## BaSr2O3(010) (space group Immm), BaSr2O3 termination above BaSr2O3, from the bulk band edges
r²SCAN results
surface ionization energy: 3.5 eV